Simulation summary

Task: estimate the r2SCAN+U result for cubic RhFe3O6 [Ia-3].
Answer: shear modulus 78 GPa and Young's modulus 208 GPa

Task: estimate the r2SCAN meta-GGA result for tetragonal Pt5GeSb [P4/mmm].
Answer: shear modulus 24.6 GPa, Young's modulus 71.0 GPa, Poisson ratio 0.44, density 16.7 g/cm³, hydrostatic bulk modulus 202 GPa and universal anisotropy index 9.3

Task: estimate the r2SCAN meta-GGA result for orthorhombic Ga3In2P3S3 [Pmm2].
Answer: shear modulus 27.2 GPa, Young's modulus 69.2 GPa, Poisson ratio 0.27, density 4.09 g/cm³, hydrostatic bulk modulus 50.8 GPa and universal anisotropy index 1.7

Task: estimate the r2SCAN+U result for rhombohedral CaMnC2O6 [R-3].
Answer: shear modulus 39 GPa and Young's modulus 103 GPa

Task: estimate the r2SCAN+rVV10 result for Ca2Mg2CuP3 [P63/mmc].
Answer: shear modulus 50 GPa and Young's modulus 122 GPa

Task: estimate the r2SCAN+rVV10 result for orthorhombic CuLaBaS3 [Cmcm].
Answer: shear modulus 21.2 GPa, Young's modulus 56.2 GPa, Poisson ratio 0.32, density 4.87 g/cm³, hydrostatic bulk modulus 52.8 GPa and universal anisotropy index 5.2

Q: What does r2SCAN meta-GGA give for tetragonal AlGaAu2La [P4/nmm]?
A: The shear modulus is 36.1 GPa, the Young's modulus is 96.7 GPa, the Poisson ratio is 0.34, the density is 10 g/cm³, the hydrostatic bulk modulus is 100 GPa and the universal anisotropy index is 0.41.

Q: What does r2SCAN+U give for monoclinic Co2O3 (cobalt(III) oxide) [C2/m]?
A: The shear modulus is 63 GPa and the Young's modulus is 166 GPa.

Task: estimate the r2SCAN meta-GGA result for orthorhombic SnPtGe [Cmce].
Answer: shear modulus 42 GPa and Young's modulus 113 GPa

Q: What does r2SCAN meta-GGA give for monoclinic Ba6Si2O [P21/c]?
A: The shear modulus is 12.1 GPa, the Young's modulus is 30.7 GPa, the Poisson ratio is 0.27, the density is 4.39 g/cm³, the hydrostatic bulk modulus is 22.3 GPa and the universal anisotropy index is 0.42.

Q: What does r2SCAN meta-GGA give for hexagonal SrLiAs [P63/mmc]?
A: The shear modulus is 37 GPa and the Young's modulus is 85 GPa.

Q: What does r2SCAN meta-GGA give for tetragonal CuRh5Fe4 [P4/mmm]?
A: The shear modulus is 98.1 GPa, the Young's modulus is 255 GPa, the Poisson ratio is 0.30, the density is 10 g/cm³, the hydrostatic bulk modulus is 214 GPa and the universal anisotropy index is 0.49.

Task: estimate the r2SCAN meta-GGA result for Co4PtAl5 [P4/mmm].
Answer: shear modulus 108 GPa, Young's modulus 272 GPa, Poisson ratio 0.25, density 7.80 g/cm³, hydrostatic bulk modulus 184 GPa and universal anisotropy index 0.47

Q: What does r2SCAN meta-GGA give for trigonal Pt2RhSr6 [P-31m]?
A: The shear modulus is 14.0 GPa, the Young's modulus is 36.5 GPa, the Poisson ratio is 0.31, the density is 5.13 g/cm³, the hydrostatic bulk modulus is 31.3 GPa and the universal anisotropy index is 0.33.

Q: What does r2SCAN meta-GGA give for Co6ZnP4 [P-6m2]?
A: The shear modulus is 82.3 GPa, the Young's modulus is 219 GPa, the Poisson ratio is 0.33, the density is 7.41 g/cm³, the hydrostatic bulk modulus is 219 GPa and the universal anisotropy index is 0.26.

Q: What does r2SCAN meta-GGA give for MnRh4Zn3 [Pmmm]?
A: The shear modulus is 83.2 GPa, the Young's modulus is 218 GPa, the Poisson ratio is 0.31, the density is 10.3 g/cm³, the hydrostatic bulk modulus is 191 GPa and the universal anisotropy index is 0.80.